Q: What does DFT (r2SCAN) give for K2AgMnBr6 (space group P2_1/c, #14)?
A: The bandwidth of the spin-wave dispersion is 55 meV.

Task: estimate the DFT (r2SCAN) result for HfNiPdPt (space group Pmmm, #47).
Answer: number of electrons in occupied 5d states per Hf atom 2.9, Hf 5d-band center vs. EF (occupied states) -4.30 eV, number of electrons in occupied 3d states per Ni atom 8.9, Ni 3d-band center vs. EF (occupied states) -2.31 eV, number of electrons in occupied 4d states per Pd atom 9.2 and Pd 4d-band center vs. EF (occupied states) -4.51 eV